Calculated properties

RbCo3H6 (C2/m, no. 12); DFT-r2SCAN (remark: the magnetic order is undecided); magnetic moment 0.40 μB/atom
zinc thioaluminate (ZnAl2S4) (Fd-3m, no. 227); DFT-HSE06; magnetic moment 0.00 μB/atom
K2Na(BF4)3 (P213); r²SCAN+rVV10; magnetic moment 0.00 μB/atom
CuBr (R3m); rev-vdW-DF2; magnetic moment 0.00 μB/atom
YScCCl2 (R3m); r²SCAN+rVV10; magnetic moment 0.00 μB/atom
Cr3SbSe6 (R-3, no. 148); r²SCAN+rVV10 (remark: the magnetic order is undecided); magnetic moment 0.00 μB/atom
tetragonal strontium nickel tungstate; DFT-PBE; magnetic moment 0.00 μB/atom
MgCoF5 (C2/c, no. 15); r²SCAN+U; magnetic moment 0.00 μB/atom
cobalt(II) chloride (CoCl2), free-standing 2D crystal; rev-vdW-DF2; magnetic moment 1.00 μB/atom
Hf2Re3Fe (P6_3/mmc, no. 194); DFT-r2SCAN; magnetic moment 0.00 μB/atom
Co2NiIn (I4/mmm, no. 139), (001) biaxial strain, ε_∥ = +2.4%, ε_⊥ = 0; rVV10; magnetic moment 0.81 μB/atom
Ag3NbSe4 (I-42m, no. 121); r²SCAN+rVV10; magnetic moment 0.00 μB/atom
WC-type tantalum arsenide; DFT-r2SCAN; magnetic moment 0.00 μB/atom
Sc3PbB (Pm-3m, no. 221); DFT-r2SCAN; magnetic moment 0.00 μB/atom
barium tellurite (BaTeO3) (R3c, no. 161); DFT-HSE06; magnetic moment 0.00 μB/atom
NaGeCl3 (R-3); r²SCAN+rVV10; magnetic moment 0.00 μB/atom
MgZr (P-6m2, no. 187); DFT-PBE; magnetic moment 0.00 μB/atom
Cu3Ga4AlO12 (Cm); DFT-r2SCAN; magnetic moment 0.00 μB/atom
tetragonal RbCrF3 perovskite; r²SCAN+U+rVV10; magnetic moment 0.00 μB/atom
Ba2MgSn2 (Cmcm, no. 63); DFT-r2SCAN; magnetic moment 0.00 μB/atom
CsMgVO4 (R3, no. 146); r²SCAN+rVV10; magnetic moment 0.00 μB/atom
Ba3BiN (Pm-3m, no. 221); DFT-r2SCAN; magnetic moment 0.00 μB/atom
Sr3PbTe4 (Pm-3m, no. 221); r²SCAN+rVV10; magnetic moment 0.00 μB/atom
hafnium dichloride (HfCl2) (Pnma, no. 62); r²SCAN+rVV10; magnetic moment 0.00 μB/atom